Within r²SCAN, Rh4PbBiSb2 (space group Pm) is found to have a magnetic moment per formula unit of 0.00 μB. CrSnF7 (space group #14) was studied in r²SCAN, where its net magnetic moment equals 0.00 μB per formula unit. Within HSEsol, TlTeS (space group P1) is found to have a total spin moment of 0.00 μB/formula unit. Ca2Co5B4 (space group #69) was studied in r²SCAN, where its total magnetic moment equals 0.16 μB per formula unit. Within HSE, Mo3Zn3N (space group #227) is found to have a magnetic moment of 0.34 μB/formula unit. Within r²SCAN, AlP (space group Pbam) is found to have a magnetic moment per formula unit of 0.00 μB. Within PBE+U, RbK2FeF6 (space group #14) (remark: another spin order may be lower) is found to have a total spin moment of 5.0 μB/formula unit. WO3 (space group P63) was studied in r2SCAN+rVV10, where its magnetic moment equals 0.00 μB/formula unit. Ca3WInAs5 (space group #8) was studied in r²SCAN, where its total spin moment per formula unit equals 0.00 μB. Within GGA-PBEsol, orthorhombic CoTe2 (space group Pnnm) (remark: doubtful) is found to have a magnetic moment of 0.32 μB/formula unit. Within PBEsol+SOC, Ba2NiP2 (space group #139) (remark: another spin order may be lower) is found to have a total spin moment per formula unit of 1.11 μB. Within r2SCAN+U, K2CoFeO4 (space group #82) is found to have a net moment of 1.00 μB/formula unit. Within r²SCAN, kagome FeGe (remark: other calculations of this phase find no net moment) is found to have a net magnetic moment of 2.23 μB per formula unit. Within r²SCAN, ZrAgCd (space group #62) is found to have a magnetic moment of 0.00 μB per formula unit. Within r2SCAN+rVV10, Mn2FeIn (space group #216) (remark: not the ground state) is found to have a net magnetic moment of 10.09 μB per formula unit. Within r²SCAN, RhSi (space group #62) is found to have a total spin moment of 0.00 μB/formula unit. Within HSE, LaGdCo6B4 (space group #191) (remark: another spin order may be lower) is found to have a total spin moment of 9.47 μB per formula unit. Li6Rh7Al16 (space group Fm-3m) was studied in r²SCAN, where its magnetic moment per formula unit equals 0.00 μB. CaY2Al2 (space group #65) was studied in r²SCAN, where its net moment per formula unit equals 0.00 μB. Within GGA-PBEsol, CaMnCr4Se8 (space group #216) (remark: another spin order may be lower) is found to have a total magnetic moment per formula unit of 17.00 μ_B. Within r2SCAN+rVV10, MgCdGeTe4 (space group #82) is found to have a total spin moment per formula unit of 0.00 μB. La21Fe8C12Sb7 (space group #225) was studied in r²SCAN, where its net moment per formula unit equals 0.00 μB. Within r2SCAN+U, K3VO4 (space group #198) is found to have a total magnetic moment per formula unit of 0.00 μ_B. Within r²SCAN, Lu5Ir2Si2Te4 (space group #6) is found to have a net magnetic moment of 0.00 μB per formula unit. Ti5ZnSb3 (space group #193) was studied in GGA-PBEsol, where its net magnetic moment equals 0.00 μB per formula unit. Within r2SCAN+U, FeMoO5 (space group P-1) is found to have a total magnetic moment of 1.00 μB per formula unit. Within GGA-PBEsol, HfTaCP (space group #187) is found to have a net moment per formula unit of 0.00 μB. KTiON (space group #24) was studied in r²SCAN, where its net magnetic moment equals 0.00 μB/formula unit. Ni2NbSi (space group #63) was studied in r²SCAN, where its total spin moment equals 0.00 μB per formula unit. Hf2TcAl (space group Fm-3m) was studied in r²SCAN, where its net moment equals 0.00 μB/formula unit. Eu3CrO6 (space group Cmc21) was studied in r²SCAN, where its total magnetic moment equals 21.0 μB per formula unit. Within rev-vdW-DF2, rock-salt NbC (space group #225) is found to have a total spin moment of 0.00 μB per formula unit.